Q: What does r²SCAN give for Zr2Sc4CsN7 (space group R-3m, #166)?
A: The net moment is 0.00 μB/formula unit.

Task: estimate the r²SCAN+U+rVV10 result for CuCrO4 (space group P-1) (remark: the magnetic order is undecided).
Answer: net moment 1.00 μB/formula unit

Task: estimate the r²SCAN+D4 result for CuSbTe3 (space group R3m).
Answer: net moment 0.00 μB/formula unit

Task: estimate the r²SCAN+rVV10 result for NaPrSe2 (space group R-3m) (remark: 4f moments left out).
Answer: net moment 0.00 μB/formula unit